DFT results

[PET-MAD-S 1.6+D3(BJ) (machine-learned potential)] AuAgK2Cl5F (space group Fmm2): unit cell volume = 1017 Å³, number of formula units Z = 4
[DFT-LDA] CaCN2 (space group R-3m): unit cell volume (hexagonal axes) = 165.8 Å³, number of atoms in the cell = 12, volume per atom = 13.82 Å³
[DFT (PBEsol)] intermetallic Mn2InSn (space group P4/mmm) (remark: not the ground state): unit cell volume (Z = 1) = 66.91 Å³, volume per atom = 16.73 Å³
[HSEsol] Dy2O2Se (space group P-3m1): unit cell volume (Z = 1) = 84.34 Å³, volume per atom = 16.87 Å³
[DFT (PBEsol)] wurtzite GaP (space group P63mc): unit cell volume = 80.26 Å³, number of atoms in the cell = 4
[DFT (PBEsol)] zirconium zinc nitride (Zr2ZnN) (space group C2/m): unit cell volume (8 atoms) = 125.7 Å³
[DFT (PBE)] AgBr (space group F-43m): unit cell volume (Z = 4) = 251.1 Å³
[DFT (r2SCAN)] Rh3PtAl4 (space group R-3m): unit cell volume (hexagonal axes, Z = 3) = 324.0 Å³
[DFT (r2SCAN)] lanthanum palladium tin arsenide (La2Pd2SnAs) (space group P-6m2): unit cell volume (Z = 1) = 146.3 Å³
[DFT (r2SCAN)] PbGe2Br6 (space group C2/m): unit cell volume = 845.8 Å³, number of atoms in the cell = 18
[MACE-MPA-0 (machine-learned potential)] SnS (space group I4/m): unit cell volume = 508.9 Å³, number of atoms in the cell = 16, volume per atom = 31.81 Å³
[DFT (r2SCAN)] intermetallic La3Au2Zn (space group P4/mmm): unit cell volume = 159.9 Å³, number of atoms in the cell = 6
[r2SCAN-L] hafnium indium nitride (Hf2InN) (space group R-3m): unit cell volume (hexagonal axes, Z = 3) = 201.5 Å³
[PET-OMat-S+D3(BJ) (machine-learned potential)] TeO2 (space group Fdd2) (remark: doubtful: it relaxed to a cell whose proportions differ from the given one's by over 8%): unit cell volume = 370.1 Å³, number of formula units Z = 8
[r2SCAN+rVV10] Al3AgAs2Te2 (space group P-4m2): unit cell volume = 210.2 Å³, number of atoms in the cell = 8, volume per atom = 26.28 Å³
[DFT (PBEsol)] SnSi5Ge6 (space group Cm): unit cell volume (24 atoms) = 539.5 Å³, volume per atom = 22.48 Å³